Computed values

- Al₅IrTi₂ (C2/m): HSE03 unit cell volume 244.9 Å³, number of formula units Z 2